In experiments on CaO2 (CaC2 type, I4/mmm), the formation enthalpy is -157.5 kcal/mol (298 K). DFT (r2SCAN) predicts that calcium peroxide (space group C2/c) has a formation enthalpy of -2.16 eV/atom. DFT-PBE gives double perovskite Ba$_{2}$EuNbO$_{6}$ (space group Fm$\bar{3}$m) a maximum atomic magnetic moment μ$_{max}$ of 5.92 μ_B, a magnetization of 0.44 T, a magnitude of the spin polarization at the Fermi level of 100 % and a lowest energy among non-FM spin configurations, referenced to FM of 2 meV per magnetic atom. r2SCAN+rVV10 predicts that Lu$_{2}$SnTe$_{4}$ (space group P2/c) has a cell volume per atom of 32.4 Å^3/atom. DFT (r2SCAN) gives AlSi$_{3}$Ti$_{2}$ (space group Amm2) an integrated solar absorptance A$_{sol}$ of an optically flat surface of 47 %, a localized surface plasmon resonance quality factor −ε$_{1}$/ε$_{2}$ at 250 nm of 0.00, a reflectance at 250 nm of 54 % and a visible light transmittance of a film 10 nm thick of 21 %.